Computed values

Cd4O3Se in P-43m by PET-OMat-S (machine-learned potential) -> unit cell volume (8 atoms) 157.5 Å³, volume per atom 19.68 Å³
Lu5Ge3O in I4/mcm by r²SCAN -> cell volume (Z = 4) 753.5 Å³
CsRb7Te4 in Pm by GGA-PBEsol -> unit cell volume (12 atoms) 546.6 Å³
BaCa2Cd in Cmcm by HSE -> unit cell volume (Z = 4) 681.3 Å³
Pt4Zn in I4/m by HISS -> unit cell volume (10 atoms) 148.0 Å³, volume per atom 14.80 Å³
HfBe2H2 in P6/mmm by rev-vdW-DF2 -> volume of the conventional unit cell 40.15 Å³, number of formula units Z 1, volume per atom 8.030 Å³
Ba2Cl2O2Zn in Cmce by r²SCAN -> conventional cell volume 584.1 Å³, number of formula units Z 4, volume per atom 20.86 Å³
HfPdSi in Pnma by PET-OMAD-S (machine-learned potential) -> unit cell volume (Z = 4) 189.3 Å³
BaSrAg3 in Cmcm by r²SCAN -> unit cell volume (20 atoms) 612.4 Å³
Ga7Nb10 in P-31m by PET-MAD-S 1.6 (machine-learned potential) -> volume of the conventional unit cell 287.2 Å³, number of atoms in the cell 17, volume per atom 16.90 Å³
AsBiPd6 in C2/m by MACE-MPA-0 (machine-learned potential) (remark: doubtful: this method may have relaxed the cell to another structure than the given one) -> cell volume 269.9 Å³, number of formula units Z 2, volume per atom 16.87 Å³
AgBiBr2O in P4/nmm by r²SCAN+rVV10 -> unit cell volume 220.5 Å³, number of formula units Z 2